Simulation summary

Mg2Cu6P5 [I4/mmm, tetragonal] by r²SCAN -> imaginary part of the interband dielectric function at 3 eV 15, imaginary part of the interband dielectric function at 5 eV 9.5
HfTaSe4 [P-3m1, trigonal] by rVV10 -> DOS near EF (about ±0.4 eV) 0.372 states/eV per atom, G_Hill 24.97 GPa, VRH-averaged elastic modulus E 61.72 GPa, elastic stiffness constant C11 114.6 GPa, elastic stiffness constant C12 26.25 GPa, elastic stiffness constant C13 13.51 GPa
Zn4Si2O7(OH)2·H2O [Imm2, orthorhombic], p-type transport by HSE06 + spin-orbit coupling -> peak relaxation-time-normalized power factor at 300 K 16 ×10¹⁰ W/(m K² s), peak relaxation-time-normalized power factor at 600 K 20 ×10¹⁰ W/(m K² s), peak relaxation-time-normalized power factor at 900 K 20 ×10¹⁰ W/(m K² s)
ZrMoO4 [C2/m, monoclinic], at 600 kelvin by r2SCAN+U -> phonon thermal conductivity in the a direction inside one 100 nm grain 5.5 W/(m K), intragranular κ_lat along the b axis (grain size 100 nm) 5.7 W/(m K), single-grain lattice thermal conductivity κl (c axis, 100 nm grain) 9.9 W/(m K)
Co3Ni [Pm-3m, cubic], (110) facet, terminated by half a layer of Co over CoNi by r²SCAN -> E_surf 2.76 J/m2
In2AlP2As [P3m1] by GGA-PBEsol -> harmonic average of the effective mass of holes over crystal directions 0.148 m0
CsSbS2 [P21/c, monoclinic], r2SCAN+rVV10 optimized structure by r2SCAN+rVV10 with independent particles and HSE06's gap, where absorption reaches 1 per μm (remark: by direct transitions alone, 0.17 eV above the indirect gap) -> calculated optical bandgap 2.79 eV
Si-terminated A15-structured trivanadium silicide (111)–niobium(110) interface by r2SCAN+rVV10 -> work of separation 4.28 J/m2, interfacial work of adhesion (bounded above by 2γ of the metal) 4.28 J/m2, θc 43 °, equilibrium interfacial distance d0 1.69 Å
V8Al4C3N [P-3m1, trigonal] by r²SCAN -> D(EF) 0.58 per eV per atom
Ba2CaF6 [Immm, orthorhombic], Li-for-Ca substitution by r2SCAN with HSE06 band edges (remark: further charges may be stable) -> ZPL energy for electron capture by the 0 charge state 5.99 eV, relaxation energy for electron capture in charge state 0 2.70 eV, average vibrational quantum for electron capture by a centre of charge 0 51 meV, lower bound on the HR factor for electron capture at charge 0 52.6, classical barrier for nonradiative electron capture in the 0 charge state 1.00 eV, PL peak position for radiative electron capture by the 0 charge state 3.29 eV
Cu4Au4In [I4/m, tetragonal] by r²SCAN -> Vzz(Cu) 2.30 ×10²¹ V/m², Cu quadrupolar asymmetry parameter ηQ 0.07, modulus of the copper nuclear quadrupole coupling e²Qq/h 12.3 MHz, Cu NQR frequency ν_NQR (highest line) 6.13 MHz, Vzz(In) -3.40 ×10²¹ V/m², In quadrupolar asymmetry parameter ηQ 0.00
Zr3Pt2RhZn3 [P-62m, hexagonal] by PET-OMAD-S (machine-learned potential) -> bulk modulus B 150 GPa